HSE predicts that Cu2SnSe2S (Cmc21) has a Heyd–Scuseria–Ernzerhof (HSE06) bulk modulus B of 60 GPa, a shear modulus calculated with the HSE06 hybrid functional of 26 GPa and a HSE06 Young's modulus of 69.1 GPa.
HSE gives NaCuSe2 (Pnnm) a Heyd–Scuseria–Ernzerhof (HSE06) bulk modulus B of 28.3 GPa, a shear modulus calculated with the HSE06 hybrid functional of 13 GPa and a HSE06 Young's modulus of 33 GPa.